Task: estimate the DFT-HSE06 result for a complex of the O vacancy and a substitutional Hf impurity at the Y site (VO–HfY) in bixbyite Y₂O₃ (remark: at or just beyond a band edge in HSE06).
Answer: (-2/-3) defect level above the top of the valence band 6.01 eV and (-2/-3) defect level below the bottom of the conduction band -0.35 eV

Task: estimate the r2SCAN+rVV10 with HSE06 band edges result for a Ti self-interstitial (Tiᵢ) in 1T-TiS₂ (remark: further charges may be stable; Its formation energy is below zero at every Fermi level, so either the crystal takes up this defect in bulk, or a competing phase that would limit it isn't listed).
Answer: (+1/0) defect level above the top of the valence band 0.62 eV and (+1/0) defect level below the bottom of the conduction band 0.00 eV